Calculated properties

We ran PBEsol on Cd3Sn in P4/mmm (on the lattice of In3Sn) (remark: doubtful) and found that its density of states within about 0.2 eV of the Fermi level is 0.457 states/eV per atom and its mean Fermi velocity is 11.76 10⁵ m/s.
We ran r2SCAN+U on FeMoO4 in #5 and found that its volume is 13.1 Å³/atom.
When BaCrO6Te in #5 is calculated with r²SCAN, the calculated band gap is 0.93 eV.
When a Ge vacancy (V(Ge)) in GeTe4Zr in #36 is calculated with r2SCAN+rVV10 with HSE06 band edges, the transition level above valence band (0/-1) is 0.49 eV, the transition level below conduction band (0/-1) is 0.25 eV, the transition level above valence band (-1/-2) is 0.59 eV and the transition level below conduction band (-1/-2) is 0.16 eV.
When a neutral Ta vacancy (next to 6 Mo and 8 Ta) in Ta3Mo2 in R-3m (35-atom cell) is calculated with r²SCAN, the largest shift of a host atom is 0.057 Å.
When GaAlSeS in P3m1 is calculated with r2SCAN and r2SCAN+rVV10, the largest Pockels coefficient is 1.57 pm/V, the largest n3r is 21.1 pm/V and the largest n3r over the permittivity along the field is 3.14 pm/V.
When holes in La2MgO4 in Cmce is calculated with HSE06 with spin–orbit coupling, the Seebeck coefficient at 300 K (doping 1e+18 per cm³) is 706 μV/K, the Seebeck coefficient at 300 K (doping 1e+19 per cm³) is 509 μV/K, the Seebeck coefficient at 300 K (doping 1e+20 per cm³) is 319 μV/K and the Seebeck coefficient at 300 K (doping 1e+21 per cm³) is 161 μV/K.
We ran r2SCAN with HSE06 band edges on the PdCu/H-terminated diamond (100) metal-semiconductor junction (remark: this method failed its lab check) and found that its electron barrier is 4.90 eV and its hole barrier is 0.39 eV.
When Na2Lu(CO3)(PO4) in P21/m is calculated with r²SCAN, the mean Bader basin volume (Na) is 8.9 Å³, the mean Bader basin volume (Lu) is 12.1 Å³, the mean Bader basin volume (C) is 3.5 Å³, the mean Bader basin volume (P) is 2.8 Å³ and the mean Bader basin volume (O) is 17.0 Å³.
When GeTe5Y6 in #12 is calculated with r2SCAN+rVV10, the elastic constant (C11) is 110 GPa, the elastic constant (C12) is 36.4 GPa, the elastic constant (C13) is 49.7 GPa, the elastic constant (C22) is 109 GPa, the elastic constant (C23) is 50.3 GPa and the elastic constant (C33) is 95.0 GPa.
We ran r2SCAN+U on BaO15V10 in #64 and found that its rms displacement at 298 K (O, a) is 0.068 Å, its rms displacement at 298 K (O, b) is 0.068 Å and its rms displacement at 298 K (O, c) is 0.069 Å.
When monolayer InSe on 1T-TaSe2 is calculated with r2SCAN+rVV10, the unrelaxed work of separation is 0.247 J/m², the spacing is 3.391 Å, the work function of the contact is 4.835 eV and the change of vacuum level on adding the sheet is -0.005 eV.